Calculated properties

| Compound | Symmetry | Theory | Result |
|---|---|---|---|
| L12-ordered CoPt₃ | - | r2SCAN | average frequency weighted by the Co partial VDOS 173 cm⁻¹; average frequency weighted by the Pt partial VDOS 124 cm⁻¹ |
| LaCuAl₃ | No. 107 | r2SCAN | average frequency weighted by the La partial VDOS 112 cm⁻¹; average frequency weighted by the Cu partial VDOS 156 cm⁻¹; average frequency weighted by the Al partial VDOS 247 cm⁻¹ |
| CsCuS | No. 63 | r²SCAN+rVV10 | average frequency weighted by the Cs partial VDOS 54 cm⁻¹; average frequency weighted by the Cu partial VDOS 148 cm⁻¹; average frequency weighted by the S partial VDOS 219 cm⁻¹ |
| Ca2BeGe2O7 | P-421m | r2SCAN | average frequency weighted by the Ca partial VDOS 201 cm⁻¹; average frequency weighted by the Be partial VDOS 661 cm⁻¹; average frequency weighted by the Ge partial VDOS 301 cm⁻¹; average frequency weighted by the O partial VDOS 466 cm⁻¹ |
| Ni₃RhAl₄ | No. 123 | r2SCAN | average frequency weighted by the Ni partial VDOS 167 cm⁻¹; average frequency weighted by the Rh partial VDOS 178 cm⁻¹; average frequency weighted by the Al partial VDOS 305 cm⁻¹ |
| In₈As₇P | No. 216 | r²SCAN+rVV10 | DOS-weighted average phonon frequency ωav 154 cm⁻¹; θD (from mean phonon frequency) 296 K; largest frequency gap in the phonon band structure 67 cm⁻¹; zero-point vibrational energy (ZPVE) 28.7 meV atom⁻¹; isochoric specific heat capacity (298 K) 0.256 J/(g K) |
| MgMn₃O₇ | No. 148 | r²SCAN+U | average frequency weighted by the Mg partial VDOS 324 cm⁻¹; average frequency weighted by the Mn partial VDOS 346 cm⁻¹; average frequency weighted by the O partial VDOS 494 cm⁻¹ |
| BaCr₂(P₂O₇)₂ | No. 2 | r²SCAN+U | average frequency weighted by the Ba partial VDOS 90 cm⁻¹; average frequency weighted by the Cr partial VDOS 324 cm⁻¹; average frequency weighted by the P partial VDOS 647 cm⁻¹; average frequency weighted by the O partial VDOS 534 cm⁻¹ |